Calculated properties

## Ca3Cr2O7 (space group Cmc21)
r2SCAN+U results
energy above hull (E_hull): 35 meV atom⁻¹
density: 4.13 g/cm3

## CH7N9 (space group P21/c)
r2SCAN+rVV10 shifted to the HSE06 gap results
index of refraction at 589 nm for light polarized 22° from the c-axis: 1.45
refractive index at 589 nm for light polarized along b: 1.73
principal refractive index at 589 nm (51° from a): 1.74

## Mg2MnVO6 (space group P1)
r2SCAN+U and HSE06 results
largest longitudinal piezoelectric stress constant: 2.82 C m⁻²
maximum longitudinal piezoelectric coefficient d_33*: 13.4 pC/N
largest shear piezoelectric strain coefficient: 24.5 pC/N
hydrostatic piezoelectric strain coefficient (magnitude): 9.7 pC/N
longitudinal piezoelectric g constant maximised over direction: 59.6 mV m/N
largest squared thickness coupling factor: 14.0 %

## CaY5Ru4 (space group P4/mmm), Ru-99 Mossbauer data
r²SCAN results
mean isomer shift δ with respect to metallic ruthenium: -0.16 mm/s

## BaMg2Se3 (space group Immm), at T = 300 K
r2SCAN+rVV10 results
cubic-to-harmonic force ratio in percent at classical thermal displacements: 20
percent of heat-carrying phonon scattering due to four-phonon processes: 14
coherences' conductivity κ_C as a percentage of total lattice thermal conductivity: 6

## K2CrAs2O8 (space group Pba2)
PBE+U results
volume: 16.8 Å3/atom

## Y2ZrInO (space group P4/mmm)
r²SCAN results
plasma energy ħω_p: 3.17 eV
v_F,rms: 4.04 ×10⁵ m/s
ρλ: 20.4 ×10⁻¹⁶ Ω m²
lowest plasma frequency ω_p: 3.14 eV
max. plasma freq.: 3.19 eV
ρλ product along the best axis: 20.0 ×10⁻¹⁶ Ω m²

## SrTaSbO6 (space group P-31c)
r²SCAN results
oxygen electric field gradient (V_zz): 6.19 ×10²¹ V/m²
O quadrupolar asymmetry parameter η_Q: 0.29
magnitude of e²qQ/h at the O site: 3.83 MHz
highest O NQR frequency: 1.13 MHz

## YIr2B2 (space group Fddd)
HSE12 results
calculated energy band gap: 0.00 eV

## HgCd5O6 (space group C2/m)
HSE06 results
calculated energy band gap: 0.27 eV

## tetragonal double perovskite Sr2GaSbO6
r²SCAN results
static k value: 17.5
experimental value: Sr2GaSbO6 (tetragonal): static permittivity 12.7 (at 1 MHz)

## CoNbO4 (space group C2/m), N-on-O substitution, 4i position, fractional coordinates 0.26, 0, 0.64
HSE06 results
(+/0) CTL above the VBM: 0.43 eV
(+/0) CTL below the CBM: 2.94 eV
(0/-) CTL above the VBM: 1.78 eV
(0/-) CTL below the CBM: 1.58 eV

## antifluorite Li2Te
optB88-vdW results
Voigt–Reuss–Hill shear modulus: 18.93 GPa
modulus of elasticity (Hill average): 45.96 GPa
elastic stiffness constant C11: 47.53 GPa
elastic stiffness constant C12: 16.38 GPa
elastic stiffness constant C44: 21.57 GPa

## TaB(001) (Cmcm) grown on Lu2SiO5(20-1) (C2/c)
r2SCAN+rVV10 results
minimum atom–atom distance between film and substrate: 1.97 Å
interface dipole potential step ΔV: 0.65 eV

## Ga4AlP3As2 (space group R3m), -1.5% biaxial strain in the (10-10) plane
r²SCAN results
frequency of the lowest Γ-point optical mode (negative values denote imaginary frequencies): 48.91 cm^-1
mean clamped-ion dielectric constant: 9.480
polarization-averaged long-wavelength refractive index: 3.079

## δ-MoN-structured MoN(10−10)/Bi(0001) interface
r2SCAN+rVV10 results
work of separation: 0.700 J m-2
work of adhesion (limited to the metal's work of cohesion): 0.622 J m-2
contact angle: 0 degrees
equilibrium interface separation d_eq: 2.22 Å

## Ca2ZnNi2 (space group C2/m)
HSE06 results
volume: 19.4 Å3/atom

## KInBr3 (space group P-3), Te-on-Br substitution, Wyckoff position 6g (0.09, 0.39, 0.12), chemical potential limit giving the lowest defect formation energy
r2SCAN+rVV10 with HSE06 band edges results
formation energy (E_F = E_g/2): 1.06 eV

## La3InB (space group Pm-3m)
r²SCAN results
compression modulus: 46 GPa

## RbNi2S3 (space group R-3m)
r²SCAN results
rubidium electric field gradient (V_zz): -3.84 ×10²¹ V/m²
Rb quadrupolar asymmetry parameter η_Q: 0.00
magnitude of e²qQ/h at the Rb site: 12.4 MHz
highest Rb NQR frequency: 6.20 MHz
sulfur electric field gradient (V_zz): -3.92 ×10²¹ V/m²
S quadrupolar asymmetry parameter η_Q: 0.60

## Ta3W2Sb2 (space group I4/mmm)
r²SCAN results
volume: 20.4 Å3/atom

## Ti4VO8 (space group P1)
r2SCAN+U results
elastic constant C45: 0.3 GPa
elastic constant C46: 16.5 GPa
elastic constant C56: -8.4 GPa

## Na2BeB2O5 (space group C2/c), interstitial Be, at the chemical potential limit most favorable to the defect
r2SCAN with HSE06 band edges results
formation energy (E_F = E_g/2): 1.81 eV

## MnAu14Zn (space group Amm2)
r²SCAN results
mean Mn Bader volume: 11.3 Å^3
mean Au Bader volume: 18.0 Å^3
mean Zn Bader volume: 12.0 Å^3